Calculated properties

compound, space group, theory, result
hexagonal ScZn2, "P6/mmm, #191", DFT (LDA), conventional cell volume (3 atoms) 48.16 Å³; volume per atom 16.05 Å³
Ta2Si3Te, P4/nmm, r2SCAN+rVV10, unit cell volume 205.2 Å³; number of formula units Z 2
BiSbTi4O11, Cm, DFT-PBEsol, unit-cell volume 408.7 Å³; number of formula units Z 2
tetragonal SrTi2Bi2O, "P4/mmm, #123", r2SCAN+rVV10, unit-cell volume 137.0 Å³; number of atoms in the cell 6; volume per atom 22.84 Å³
monoclinic YLuGe2O7, "C2, #5", MACE-MPA-0 (machine-learned potential), unit cell volume (Z = 2) 309.4 Å³; volume per atom 14.06 Å³
trigonal SnSi3C2Ge2, "P3m1, #156", GFN1-xTB (tight binding), unit cell volume (16 atoms) 279.7 Å³
cubic AlP, -, DFT (LDA), volume of the unit cell 161.3 Å³; number of atoms in the cell 8
Zn2BiSbO6, R-3, DFT-r2SCAN, cell volume V (hexagonal axes) 393.6 Å³; number of formula units Z 3